Simulation summary

* monoclinic Sr2HgO2Br2 (C2/m): DFT (r2SCAN) calculated band gap Eg 3.8 eV
* FeP3O11 (C2/c): hybrid DFT (HSE06) calculated band gap Eg 4.0 eV
* CaVScO4 (P21/c), statistically disordered mixed crystal: hybrid DFT (HSE06) calculated band gap Eg 2.9 eV
* Ni3Cr2Sb(PO4)6 (R3): r2SCAN+U calculated band gap Eg 0.0 eV
* rhombohedral La2Te2S (R-3m): rev-vdW-DF2 calculated band gap Eg 0.9 eV
* orthorhombic MgHg2Zn3Te6 (Pmm2), under an applied pressure of 1 GPa: DSH+SOC calculated band gap Eg 1.5 eV
* trigonal InGeO3 (P-31m): DD-r2SCANH calculated band gap Eg 4.0 eV
* tetragonal Fe3Al4 (I4/mmm): r2SCAN+rVV10 calculated band gap Eg 0.0 eV
* rhombohedral BaSn2P2 (R-3m): hybrid DFT (HSE06) calculated band gap Eg 0.2 eV
* CuAl(Te0.25Se0.75)2 (I-42d), statistically disordered mixed crystal: hybrid DFT (HSE06) calculated band gap Eg 2.1 eV
* hexagonal YPdP (P63/mmc), with the lattice vectors of LaPdP: AM05 calculated band gap Eg 0.0 eV
* Ba4Bi2S (I4/mmm): Hartree-Fock calculated band gap Eg 5.4 eV
* La3FeAl3Si2 (P-62m), (10-10) surface, 6.1 Å film: HISS calculated band gap Eg 0.0 eV
* SnSeO (P31), +0.5% biaxial strain in the (0001) plane: DFT-PBEsol calculated band gap Eg 1.0 eV
* TlEuOs2O8 (C2/c): hybrid DFT (HSE06) calculated band gap Eg 0.3 eV
* Y3Ir2PtSn3 (P-62m): DFT (r2SCAN) calculated band gap Eg 0.0 eV